First-principles data

DFT (r2SCAN) gives Li2SrBr4 [Imma] a formation enthalpy of -2.0 eV atom⁻¹.
MACE-MPA-0 (machine-learned potential) predicts that V2FePt5 [P-4m2] has a mean atomic volume of 15 A^3/atom.
derived from VASP (r²SCAN) and from the RPA on formation and cohesion (on r²SCAN's orbitals) predicts that ZnAlPS [R3m, No. 160] has a RPA formation energy minus that of the density functional of -0.056 eV atom⁻¹.
DFT (r2SCAN) predicts that Na₂TiWO₆ [P4mm, No. 99] has a sodium electric field gradient (Vzz) of -0.35 ×10²¹ V/m², a Na-site field-gradient asymmetry parameter of 0.22, an absolute value of eQV_zz/h at the sodium nucleus of 0.875 MHz, a highest nuclear quadrupole resonance frequency of sodium of 0.441 MHz, a titanium electric field gradient (Vzz) of -2.27 ×10²¹ V/m² and a Ti-site field-gradient asymmetry parameter of 0.00.